Calculated properties

## Sr3 Zn1 (space group P4/mmm)
DFT-r2SCAN results
cohesion energy: 1.80 eV per atom
calculated density: 3.25 g cm⁻³

## Na2CdUSe4 (space group P2/m)
r²SCAN+rVV10 results
cohesion energy: 3.85 eV per atom
calculated density: 5.94 g cm⁻³